Simulation summary

Compound, Space group, Theory, Mean distance from V to its 6 nearest neighbours [Å]
Nb1 Se10 V3, "P1, triclinic", GGA-PBEsol, 2.441